DFT results

With PBE+U, we obtain for Gd3Al2Ge2 (#63) a cell parameter a of 4.188 Å, a lattice constant b of 11.02 Å and a length of lattice vector c of 14.04 Å. Calculations on SrMgBiI (#166) with HSE06+D3 yield a cell parameter a of 4.782 Å, a length of lattice vector c of 45.19 Å, a theoretical density of 4.984 g/cm³, a nearest-neighbor distance averaged over all atoms of 3.101 Å and an average spacing between neighboring layers of 15.06 Å.